| Crystal | Symmetry | Case | Theory | Remark | Result |
|---|---|---|---|---|---|
| HoAu2In | Fm-3m | - | r²SCAN | - | plasma energy 6.5 eV; root mean square Fermi speed 0.94 ×10⁶ m/s; coupling weighted logarithmic mean phonon energy 5.9 meV; coupling weighted root mean square phonon energy 8.0 meV; lambda times mean square phonon energy 44 meV²; phonon energy below which half of lambda lies 5.4 meV |
| Ba2CrTaO6 | P63/mmc | - | r2SCAN+U | - | energy of formation -3.18 eV per atom |
| C15H15ClO6 | P21 | - | r2SCAN+rVV10 | - | mean Bader charge (C) 0.42 e; mean Bader charge (H) 0.07 e; mean Bader charge (O) -1.18 e; mean Bader charge (Cl) -0.26 e |
| ScRuNiZn | Pmmm | - | PBEsol+DMFT | - | theoretical band gap 0.00 eV |
| Ag3Bi3SnSe8 | R-3m | electrons in the conduction band | r2SCAN+SOC | The undoped crystal's own electrons and holes change the coefficient by 10 μV/K or more up to 10¹⁹ per cm³ at 300 K, up to 10²⁰ at 600 K and up to 10²⁰ at 900 K, and the second set's often at heavier doping and lower temperature too. Those values, of which some even have their sign reversed, hang on the gap, and on giving electrons and holes the same relaxation time. r2SCAN usually makes a gap too narrow. HSE06 gives these bands a gap of 0.45 eV | Seebeck coefficient at 900 K (doping 1e+18 per cm³) 94 μV/K; Seebeck coefficient at 900 K (doping 1e+19 per cm³) 78 μV/K; Seebeck coefficient at 900 K (doping 1e+20 per cm³) -65 μV/K; Seebeck coefficient at 900 K (doping 1e+21 per cm³) -84 μV/K |
| TiPt6Cu5 | Cmmm | - | r²SCAN | - | field gradient Vzz (Ti) -2.17 ×10²¹ V/m²; field gradient's asymmetry (Ti) 0.61; quadrupole coupling size (Ti) 13.0 MHz; highest NQR line (Ti) 2.67 MHz |
| RbWCl6 | C2/c | - | r2SCAN+U+rVV10 shifted to the HSE06 gap | - | refractive index at 589 nm (at 4° from c) 2.36; refractive index at 589 nm (along b) 2.39; refractive index at 589 nm (nearly perpendicular to the bc plane) 2.51 |
| ferroelectric LiNbO3 | R3c | La on Li's site | DD-RSH-CAM | further charges may be stable | emission width at 300 K (electron capture at charge +3) 0.83 eV |
| ScAgAs2 | P4/nmm | - | r²SCAN | - | electrons per atom (filled shells, As 4p) 3.8; band centre from the Fermi level (filled shells, As 4p) -3.01 eV |
| Ba3STeSe | P2/c | superlattice, 2/2 stacking | PET-OMAD-S (machine-learned potential) | - | bulk modulus 37 GPa |
| Y2Sc4Te9 | P-3c1 | - | r2SCAN+rVV10 | - | mean electron mass 1.70 electron masses |
| AgCu2MgO2(SeO4)2 | P1 | - | r2SCAN shifted to the HSE06 gap | - | theoretical onset above band gap 0.00 eV; onset of direct absorption at 10 per μm 1.83 eV; efficiency of an ideal solar cell 0.5 μm thick by direct absorption 27.3 % |